DFT results

## hexagonal ZrI2 (zirconium diiodide) (P63/mmc)
r2SCAN+rVV10 results
net magnetic moment μ: 0.00 μB per atom

## rhombohedral IrPbK3O6 (R-3c)
DFT-r2SCAN results
net magnetic moment μ: 0.00 μB per atom